Calculated properties

According to r²SCAN, Co5InAl4 (space group P4/mmm) has a Co–Al nearest-neighbor distance of 2.45 Å and a Co–In nearest-neighbor distance of 2.69 Å. According to r2SCAN+U, FeZnRb5CsO5 (space group Cm) has a Fe–O nearest-neighbor distance of 1.87 Å, a Zn–O nearest-neighbor distance of 1.87 Å, a Rb–O nearest-neighbor distance of 2.70 Å and a Cs–O nearest-neighbor distance of 3.05 Å. According to r²SCAN, Rb3Zn2F8 (space group R-3m) has a Zn–F nearest-neighbor distance of 1.85 Å and a Rb–F nearest-neighbor distance of 2.73 Å. According to r²SCAN, CoAgS2 (space group P63/mmc) has a Co–S nearest-neighbor distance of 2.25 Å and an Ag–S nearest-neighbor distance of 2.38 Å. At the r²SCAN level, LaYO2(CN2) (space group P3m1) shows a C–N nearest-neighbor distance of 1.23 Å, an Y–O nearest-neighbor distance of 2.25 Å and a La–O nearest-neighbor distance of 2.34 Å. According to r²SCAN, ScY5N6 (space group C2/m) has a Sc–N nearest-neighbor distance of 2.36 Å and an Y–N nearest-neighbor distance of 2.40 Å. According to r²SCAN, Ag2Ca3Ba (space group C2/m) has a smallest silver–silver separation d_min of 3.00 Å, a Ca–Ag nearest-neighbor distance of 3.08 Å and a Ba–Ag nearest-neighbor distance of 3.39 Å. At the r²SCAN level, WZnCa2O6 (space group C2/m) shows a W–O nearest-neighbor distance of 1.91 Å, a Zn–O nearest-neighbor distance of 2.06 Å and a Ca–O nearest-neighbor distance of 2.30 Å. At the r2SCAN+rVV10 level, CdKSbBr6 (space group P312) shows a Cd–Br nearest-neighbor distance of 2.78 Å, a Sb–Br nearest-neighbor distance of 2.82 Å and a K–Br nearest-neighbor distance of 3.23 Å. According to r2SCAN+U, Sr3YbMn2O8 (space group Amm2) has a Mn–O nearest-neighbor distance of 1.90 Å, an Yb–O nearest-neighbor distance of 2.36 Å and a Sr–O nearest-neighbor distance of 2.39 Å. According to r²SCAN, V2KRbO6 (space group C2/c) has a V–O nearest-neighbor distance of 1.63 Å, a K–O nearest-neighbor distance of 2.80 Å and a Rb–O nearest-neighbor distance of 2.82 Å. According to r²SCAN, Hg2BaF8 (space group I422) has a Hg–F nearest-neighbor distance of 2.05 Å and a Ba–F nearest-neighbor distance of 2.67 Å. At the r²SCAN level, Ti4Ru5Sn (space group P4/mmm) shows a Ti–Ru nearest-neighbor distance of 2.65 Å and a Ru–Sn nearest-neighbor distance of 2.75 Å. At the r²SCAN level, InPt6Ti (space group P4/mmm) shows a smallest platinum–platinum separation d_min of 2.74 Å, a Ti–Pt nearest-neighbor distance of 2.74 Å and a Pt–In nearest-neighbor distance of 2.80 Å. At the r²SCAN level, Ir3Cu3S8 (space group R-3m) shows a Cu–S nearest-neighbor distance of 2.28 Å and an Ir–S nearest-neighbor distance of 2.36 Å. At the r²SCAN level, HfPN3 (space group C2/c) shows a P–N nearest-neighbor distance of 1.59 Å and a Hf–N nearest-neighbor distance of 2.04 Å.